Compound, Symmetry, System, Functional, Remark, Result
La2RuSe (lanthanum ruthenium selenide), P4mm, -, r2SCAN+rVV10, -, hyperbolic bandwidth 0.00 eV; interband ε2 averaged over 800–2500 nm 23
Mn5OF11, P1, -, r2SCAN+U, -, 300 K effective density of valence-band states NV 6.8e+19 per cm³; VB1–VB2 splitting in the spin channel of the VBM 0.48 eV; ΔE to VB top of opposite spin 2.42 eV
CsNa3Li12Ge4O16, I4/m, holes, HSE06 + spin-orbit coupling, -, 600 K Seebeck coefficient when doped to 1e+18 carriers per cubic centimeter 760 uV/K; 600 K Seebeck coefficient when doped to 1e+19 carriers per cubic centimeter 561 uV/K; 600 K Seebeck coefficient when doped to 1e+20 carriers per cubic centimeter 363 uV/K; 600 K Seebeck coefficient when doped to 1e+21 carriers per cubic centimeter 170 uV/K
Li2Se (110) [Fm-3m]/GaSb (110) [F-43m], -, -, r2SCAN+rVV10, -, interface separation energy 0.846 J m⁻²; minimum interfacial distance 2.62 Å; interfacial dipole -1.04 eV
Mo5C2 (molybdenum carbide), C2/c, -, r²SCAN, -, "unscreened intraband plasma energy 3.66 eV; minimum principal-axis bare plasma energy ħω_p,min 3.25 eV; solar absorptance of an opaque sample 38 %; daylight transmittance of a 10 nm film 16 %; interband ε2 averaged over 800–2500 nm 56"
Cs2RbNpO5, Immm, -, r²SCAN, -, r2SCAN gap without SOC 1.28 eV
La6CoRu, R-3, -, r²SCAN, -, worst-axis ρ0λ 29.5 ×10⁻¹⁶ Ω m²
ScIn2AlN4 (scandium indium aluminum nitride), R3m, -, GGA-PBEsol, -, "wavenumber of the lowest-lying optical phonon at the Brillouin zone centre (negative if imaginary) 104.0 cm-1; average electronic part of the relative permittivity 8.663; n_avg (long-wavelength limit, mean over directions) 2.943"
RaAg2SiS4, I222, with the lattice vectors of RaAg2SiSe4, GGA-PBEsol, -, electron effective mass 0.28 m0
WSe2 (0001) [P6_3/mmc]/BP (111)B [F-43m], -, -, r2SCAN+rVV10, -, minimum interfacial distance 3.49 Å; interfacial dipole -0.605 eV
V2AlC (0001) [P6_3/mmc]/PtS (101) [P4_2/mmc], -, -, r2SCAN+rVV10, -, minimum interfacial distance 2.21 Å; interfacial dipole -0.343 eV
KNa2AsO4, I-42m, -, PBEsol+U+D3(BJ), -, calculated E_gap 3.5 eV
CrB-type YSi, Cmcm, -, AM05, -, DOS within ~0.2 eV of EF 0.543 states/eV per atom; ⟨vF⟩ 4.277 10⁵ m/s
C4H10ClN, Pnma, -, r2SCAN + spin-orbit coupling, -, valence-band spin splitting 0.00 meV; linear-in-k valence-band spin-splitting parameter 0.00 eV Å; spin splitting of the conduction band 0.00 meV; CB spin-splitting coefficient α 0.00 eV Å
1T-ZrS2, -, -, r2SCAN+rVV10, -, electron effective mass 0.73 m0
AsS2, P-1, -, r2SCAN+rVV10, -, mean phonon frequency ⟨ω⟩ for As atoms 150 cm-1; mean phonon frequency ⟨ω⟩ for S atoms 234 cm-1
intermetallic ScPd6Pb, P4/mmm, -, r²SCAN, -, Sc-site Vzz 0.22 ×10²¹ V/m²; η of the EFG at Sc 0.00; magnitude of the Sc quadrupole coupling constant 1.16 MHz; highest pure quadrupole resonance frequency of scandium 0.248 MHz; Pb-site Vzz 2.93 ×10²¹ V/m²; η of the EFG at Pb 0.00
CdMg3O4 (cadmium magnesium oxide), P-4m2, -, r2SCAN+rVV10, -, ΔEf -2.4 eV atom⁻¹
intermetallic Ti6Ir5Cu, Immm, -, r²SCAN, -, distance between the nearest titanium and iridium atoms 2.65 Å; distance between the nearest titanium and copper atoms 2.67 Å
Na3In3HfS8, R-3m, -, r2SCAN + spin-orbit coupling, -, valence-band spin splitting 0.00 meV; linear-in-k valence-band spin-splitting parameter 0.00 eV Å; spin splitting of the conduction band 0.00 meV; CB spin-splitting coefficient α 0.00 eV Å
ScOCl, Pmmn, "Ni substituting for Sc, at the chemical potential limit most favorable to the defect", r2SCAN+rVV10 with HSE06 band edges, further charges may be stable, "E_f(q = +1, EF = E_VBM) 0.87 eV; E_f(q = 0, EF = E_VBM) 2.19 eV; E_f(q = -1, EF = E_VBM) 3.92 eV; E_f(q = -2, EF = E_VBM) 9.12 eV; E_f(q = -3, EF = E_VBM) 14.66 eV"
intermetallic BaRh2Zn3, P6/mmm, -, r²SCAN, -, average partial charge on barium by Bader partitioning 1.23 e; average partial charge on rhodium by Bader partitioning -0.75 e; average partial charge on zinc by Bader partitioning 0.09 e
SnTe (tin telluride), Pnma, holes, r2SCAN + spin-orbit coupling, "The undoped crystal's own electrons and holes change the coefficient by 10 μV/K or more up to 10¹⁸ per cm³ at 300 K, up to 10¹⁹ at 600 K and up to 10²⁰ at 900 K, and the second set's often at heavier doping and lower temperature too. Those values, of which some even have their sign reversed, hang on the gap, and on giving electrons and holes the same relaxation time. r2SCAN usually makes a gap too narrow. HSE06 gives these bands a gap of 0.37 eV", 900 K Seebeck coefficient when doped to 1e+18 carriers per cubic centimeter -75 uV/K; 900 K Seebeck coefficient when doped to 1e+20 carriers per cubic centimeter 159 uV/K; 900 K Seebeck coefficient when doped to 1e+21 carriers per cubic centimeter 72 uV/K
CsAuClF2, C2/m, -, r²SCAN, -, "average electronic part of the relative permittivity 2.512; n_avg (long-wavelength limit, mean over directions) 1.585"